Computed values

triclinic Ag9Si2O8(NO3) (P1, #1) by r2SCAN => gap slope with pressure 16.1 meV/GPa, calculated gap slope with log volume -1.09 eV, calculated least direct gap slope with log volume -0.96 eV, hydrostatic bulk modulus 67.6 GPa
triclinic C6H20FeN14O8 (P-1, #2) by r2SCAN+rVV10 => gap slope with pressure -6.3 meV/GPa, calculated gap slope with log volume 0.11 eV, calculated least direct gap slope with log volume 0.01 eV, log moment slope with log volume -0.07, hydrostatic bulk modulus 18.1 GPa
cubic Na6HgCl8 (Fm-3m, #225) by r2SCAN => gap slope with pressure -29.8 meV/GPa, calculated gap slope with log volume 0.68 eV, calculated least direct gap slope with log volume 0.68 eV, hydrostatic bulk modulus 22.7 GPa
CsSmMnSe3 (Cmcm) by r2SCAN+rVV10 (remark: 4f levels left out; 4f moments left out) => gap slope with pressure -43.2 meV/GPa, calculated gap slope with log volume 1.10 eV, calculated least direct gap slope with log volume 1.12 eV, log moment slope with log volume 0.05, hydrostatic bulk modulus 25.5 GPa
DyP5 (P21/m) by r2SCAN (remark: 4f levels left out) => gap slope with pressure -21.1 meV/GPa, calculated gap slope with log volume 1.45 eV, calculated least direct gap slope with log volume 0.82 eV, hydrostatic bulk modulus 68.5 GPa
tetragonal Rb2Sc2As2O (I4/mmm, #139) by r2SCAN+rVV10 => gap slope with pressure -7.2 meV/GPa, calculated gap slope with log volume 0.25 eV, calculated least direct gap slope with log volume 1.09 eV, hydrostatic bulk modulus 34.9 GPa
monoclinic C6H16Cl2N2O3 (P21, #4) by r2SCAN+rVV10 => gap slope with pressure -26.9 meV/GPa, calculated gap slope with log volume 0.50 eV, calculated least direct gap slope with log volume 0.50 eV, hydrostatic bulk modulus 18.7 GPa
orthorhombic CuHPO3·2H2O (P212121, #19) by r2SCAN => gap slope with pressure -36.3 meV/GPa, calculated gap slope with log volume 1.81 eV, calculated least direct gap slope with log volume 1.85 eV, log moment slope with log volume 0.01, hydrostatic bulk modulus 49.9 GPa
triclinic NiTa2Te2O10 (P-1, #2) by r2SCAN+U => gap slope with pressure -0.3 meV/GPa, calculated gap slope with log volume 0.03 eV, calculated least direct gap slope with log volume 0.10 eV, log moment slope with log volume 0.00, hydrostatic bulk modulus 73.7 GPa
Sr(XeF2)3(PF6)2 (C2/m) by r2SCAN+rVV10 => gap slope with pressure -6.5 meV/GPa, calculated gap slope with log volume 0.14 eV, calculated least direct gap slope with log volume 0.02 eV, hydrostatic bulk modulus 21.2 GPa
triclinic Tb6NiBr10 (P-1, #2) by r2SCAN+rVV10 (remark: 4f levels left out) => gap slope with pressure -96.2 meV/GPa, calculated gap slope with log volume 2.17 eV, calculated least direct gap slope with log volume 2.32 eV, hydrostatic bulk modulus 22.6 GPa
CdZnO2 (P-4m2) by r2SCAN => gap slope with pressure 0.4 meV/GPa, calculated gap slope with log volume -0.05 eV, calculated least direct gap slope with log volume -0.05 eV, hydrostatic bulk modulus 126 GPa